First-principles data

According to r²SCAN, Ca2Au4Zn3In (space group P-4m2) (remark: elastically unstable) has a crystal density of 9.42 g/cm^3.